Simulation summary

- silver thioarsenate in Pmn2₁, #31, applied [100]–[010] shear of +4.5%: r2SCAN meta-GGA (remark: doubtful: the cell may not be fully relaxed) effective mass of electrons 0.17 m_e
- wurtzite indium(III) phosphide in P6₃mc, #186, applied [112̄0]–[0001] shear of +4.5%: DFT (PBEsol) E_strained − E_unstrained 4.252 meV/atom, shear stress σ_s 1.197 GPa
- ErZnAsO in P4/nmm: r2SCAN meta-GGA root-mean-square displacement of Er along one axis at 0 K 0.032 Å, root-mean-square displacement of Zn along one axis at 0 K 0.048 Å, root-mean-square displacement of As along one axis at 0 K 0.043 Å, root-mean-square displacement of O along one axis at 0 K 0.053 Å
- Mg5TeSe4 in I-4m2, holes: HSE06+SOC Seebeck coefficient α for a doping density of 1e+18/cm³ at 900 K 720 μV/K, Seebeck coefficient α for a doping density of 1e+19/cm³ at 900 K 522 μV/K, Seebeck coefficient α for a doping density of 1e+20/cm³ at 900 K 322 μV/K, Seebeck coefficient α for a doping density of 1e+21/cm³ at 900 K 117 μV/K
- Pd₂PtSe₄ in Imma, #74: r2SCAN meta-GGA unscreened plasma frequency 2.18 eV, Fermi-surface rms average of v_F 3.33 ×10⁵ m/s, λ × ρ_0 36.4 ×10⁻¹⁶ Ω m², smallest principal plasma frequency 2.09 eV, largest principal plasma frequency 2.31 eV, resistivity scaling figure of merit ρλ for the best axis 32.9 ×10⁻¹⁶ Ω m²
- MnScCl₅ in C2/c, #15: r²SCAN+U+rVV10 shifted to the HSE06 gap static refractive index n(0) 1.80, electronic dielectric constant 3.24, refractive index n (λ = 589 nm) 1.84, Δn(λ → ∞) 0.030, birefringence at a wavelength of 589 nm 0.032, Abbe number 27
- Sc2Au4ZnIn in R-3m: r2SCAN meta-GGA reflectance trough wavelength 440 nm, dip reflectance 43 %
- double perovskite barium indium tantalate, V_In defect: HSE06 hybrid DFT (2+/3+) charge transition level below the CBM 4.87 eV
- ZnHg₄Se₂Te₃ in I4̄m2, #119, ε_biax = +0.5% in the (001) plane: DFT (PBEsol) E_strained − E_unstrained 0.195 meV/atom, avg. in-plane stress (+ = tension) 0.217 GPa
- B2 CaCd in Pm-3m: r2SCAN meta-GGA B_0 35 GPa
- NbVFe₂ in P4/mmm, #123, v_Nb× defect, 32-atom supercell: r2SCAN meta-GGA (remark: doubtful) density of states N(E) averaged over approximately E_F ± 0.4 eV 0.855 states/eV per atom, spin polarisation near the Fermi level 10.03 %, total magnetic moment per cell 18.82 Bohr magnetons, largest local spin magnetic moment μ_spin 2.478 Bohr magnetons
- CaLaIrO₆ in P3̄1c, #163: r2SCAN meta-GGA computed E_gap with SO coupling 0.00 eV
- Li₃AuO₃ in P4₂/mnm, #136: r2SCAN meta-GGA average second-order on-site IFC of Li atoms 82 N/m, average second-order on-site IFC of Au atoms 458 N/m, average second-order on-site IFC of O atoms 200 N/m
- CdIn₄P₄Se in R3m, #160: SevenNet-0 (machine-learned potential) enthalpy of formation -0.29 eV/atom
- Ba₂TiSeS₃ in Immm, #71: r²SCAN+rVV10 C11 110 GPa, C12 34.0 GPa, C13 40.7 GPa, C22 111 GPa, C23 31.0 GPa, C33 117 GPa
- NbPt in Amm2, #38: DFT (PBEsol) lowest optical-branch frequency at the BZ center (negative for an imaginary mode) 77.73 1/cm
- Sc₃ZrRu in C2/m, #12: r2SCAN meta-GGA absorptive part of the interband relative permittivity at 3 eV 14, absorptive part of the interband relative permittivity at 5 eV 8.2
- Ni₅(PO₄)₄ in P1̄, #2: HSE06 hybrid DFT electronic dielectric constant 4.25, refr. index 2.06, refractive index anisotropy (Δn) 0.428, sub-bandgap reflectance 0.120, clamped-ion polarisability 35.5 Å³ per formula unit
- Zr₂Mn in C2/m, #12: r2SCAN meta-GGA principal EFG component V_zz at the Mn site 4.76 ×10²¹ V/m², manganese electric field gradient (EFG) asymmetry parameter 0.74, magnitude of e²qQ/h at the Mn site 38.0 MHz, max. NQR freq. (Mn) 10.5 MHz
- InGaNSb in Pmn2₁, #31: r2SCAN meta-GGA (remark: without LO-TO splitting) highest-frequency Γ mode without LO–TO splitting 549 1/cm
- MnNi₅ in Cmmm, #65: r2SCAN meta-GGA theoretical density 8.80 g cm⁻³, ΔE vs. competing phases 7 meV/atom, cohesive energy E_c 4.54 eV/atom, electronic DOS g(E_F) 0.63 per eV per atom
- Gd₂Te₄SO₁₄ in P1̄, #2: HSE06 hybrid DFT computed minimum direct energy gap 4.90 eV, computed E_gap with SO coupling 4.83 eV
- P63/mmc Er(0001) on P-3m1 Ta2C(0001): r²SCAN+rVV10 ideal work of separation (W_sep) 3.56 J/m^2, shortest nearest-neighbour distance across the interface 2.97 Å, work function difference (Er minus Ta₂C) -1.68 eV
- Mn₃Cr₃Sn₂O₁₆ in Cm, #8: r²SCAN+U shifted to the HSE06 gap computed E_onset − E_g 0.06 eV, lowest photon energy with direct absorption coefficient α_dir ≥ 10 μm⁻¹ 2.84 eV, direct optical absorption coefficient α at λ = 589 nm 0.00 per μm, ideal solar cell efficiency for a 0.5 μm thick absorber with direct absorption only 17.9 %